DFT results

* tetragonal Bi₂Cs₂LiLu (space group P4̄m2, no. 115): r2SCAN unit cell volume 238.8 Å³, number of atoms in the cell 6, volume per atom 39.80 Å³